compound, case, method, linear thermal expansion coefficient at room temperature from molecular dynamics with a universal interatomic potential [ppm/K]
D022 ZrAl3, temperature: 1200, "PET-MAD, by classical dynamics at 300 K", 11.4